DFT results

1. BaCo2Cr2O8 in R-3, no. 148: PBE+U cell volume V (hexagonal axes, 39 atoms) 498.8 Å³
2. (NO2)B2F7 in C2, no. 5: r2SCAN+rVV10 cell volume V (Z = 2) 298.6 Å³
3. Rb3Ba2NpS6 in C2/m: r2SCAN+rVV10 cell volume V 757.0 Å³, number of atoms in the cell 24
4. Cd5BeS3Te3 in Cm, no. 8: PET-OMat-S+D3(BJ) (machine-learned potential) cell volume V (Z = 2) 652.8 Å³
5. SbAuF6 in Fm-3m: PBEsol cell volume V (32 atoms) 652.1 Å³
6. Au3In in Pmm2, no. 25: MS-PBEl cell volume V (Z = 1) 73.02 Å³
7. spinel ZnCr2Se4: optB86b-vdW cell volume V (56 atoms) 1163 Å³
8. Ba2SnZrO6 in P4/mmm, no. 123: PBE cell volume V (10 atoms) 150.6 Å³
9. Pt5Sn2 in P4/mmm, no. 123: MACE-MPA-0 (machine-learned potential) cell volume V 126.2 Å³, number of formula units Z 1
10. Sb2Te3 in P-3c1: r2SCAN+rVV10 cell volume V (70 atoms) 2395 Å³
11. CuMgInTe3 in Cm, no. 8: HSE06 cell volume V (12 atoms) 379.8 Å³
12. Fe2TiO5 in C2/c: r2SCAN+U cell volume V 335.7 Å³, number of atoms in the cell 32
13. GaAlAs2 in Pmc21, no. 26: PBEsol cell volume V (8 atoms) 182.0 Å³, volume per atom 22.75 Å³
14. Y3Pd4 in R-3, no. 148: r²SCAN cell volume V (hexagonal axes) 865.2 Å³, number of formula units Z 6, volume per atom 20.60 Å³
15. wurtzite CdS in P63mc, no. 186: rev-vdW-DF2 cell volume V 101.7 Å³, number of atoms in the cell 4
16. NaAs in P212121, no. 19: r²SCAN cell volume V 385.8 Å³, number of atoms in the cell 16